DFT results

* YMgPd₂As₂ [P6₃/mmc]: r2SCAN electrons per atom (filled shells, Y 4d) 2.1, band centre from the Fermi level (filled shells, Y 4d) -3.03 eV, electrons per atom (filled shells, Pd 4d) 9.4, band centre from the Fermi level (filled shells, Pd 4d) -3.52 eV, electrons per atom (filled shells, As 4s) 1.6, band centre from the Fermi level (filled shells, As 4s) -11.84 eV
* TiTaIn₂ [P4/mmm]: r2SCAN electrons per atom (filled shells, In 5p) 2.4, band centre from the Fermi level (filled shells, In 5p) -3.64 eV